DFT results

When HfZr4C2N3 in Cm, no. 8 is calculated with PET-MAD-S 1.6 (machine-learned potential), the unit cell volume (Z = 2) is 248.4 Å³ and the volume per atom is 12.42 Å³.
When ZnBeSe2 in I-42d is calculated with DFT-r2SCAN, the unit-cell volume (Z = 4) is 316.3 Å³.